Ga3Al3AsP5 in P1, #1 by DFT-PBE => unit cell volume (Z = 1) 255.5 Å³, volume per atom 21.29 Å³
Sc2CuO3S in P-6m2, #187 by DFT-PBEsol => unit cell volume 100.0 Å³, number of atoms in the cell 7